Simulation summary

According to DFT-r2SCAN, monoclinic Cr2Rh6Pt (C2/m) has a Cr-site Vzz of 0.48 ×10²¹ V/m², a Cr-site field-gradient asymmetry parameter of 0.24, an absolute value of the nuclear quadrupole coupling constant of chromium of 1.73 MHz and a highest-frequency Cr NQR line of 0.875 MHz.
According to DFT-r2SCAN, monoclinic InZr5S8 (Cm) has a formation energy from the elements of -1.67 eV atom⁻¹.
At the DFT-r2SCAN level, orthorhombic Mg3CrN3 (Cmcm) (remark: has imaginary modes) shows a most negative vibrational frequency of the lattice of -38 cm^-1, a highest phonon frequency ω_max of 903 cm^-1 and a highest longitudinal-optic mode frequency at the Brillouin zone centre of 899 cm^-1.
At the DFT-r2SCAN level, monoclinic NiPt (Cm) shows a Fermi-level density of states of 0.75 per eV per atom.